Calculated properties

Pnma LaGaO3(001) grown on F-43m SiC(110) by r²SCAN+rVV10 => work per unit area to separate the interface into two free surfaces 3.58 J m-2, shortest nearest-neighbor distance across the interface 1.68 Å, interface dipole potential step ΔV -1.26 eV
Na3MnPu2Se6 (C2/m, No. 12) by r²SCAN+rVV10 => DOS(EF) 0.29 per eV per atom
BiAlO3 (Pmc2_1, No. 26), electron carriers by r²SCAN+SOC => Seebeck coefficient at 300 K and a carrier concentration of 1e+18 cm⁻³ -444 uV/K, Seebeck coefficient at 300 K and a carrier concentration of 1e+19 cm⁻³ -250 uV/K, Seebeck coefficient at 300 K and a carrier concentration of 1e+20 cm⁻³ -90 uV/K, Seebeck coefficient at 300 K and a carrier concentration of 1e+21 cm⁻³ -21 uV/K
AgPt2Se3 (P-3m1, No. 164) by r²SCAN+SOC (remark: The undoped crystal's own electrons and holes change the coefficient by 10 μV/K or more up to 10¹⁹ per cm³ at 300 K, up to 10²⁰ at 600 K and up to 10²¹ at 900 K, and the second set's often at heavier doping and lower temperature too. Those values, of which some even have their sign reversed, hang on the gap, and on giving electrons and holes the same relaxation time. r2SCAN usually makes a gap too narrow. HSE06 gives these bands a gap of 0.55 eV) => σ/τ at zero doping and T = 300 K 0.086 ×10¹⁸ per Ω m s, σ/τ at zero doping and T = 600 K 2.5 ×10¹⁸ per Ω m s, σ/τ at zero doping and T = 900 K 9.5 ×10¹⁸ per Ω m s